Computed values

* GeNi3Si2Ti3 (P-6): PBEsol volume of the conventional unit cell (9 atoms) 117.1 Å³, volume per atom 13.01 Å³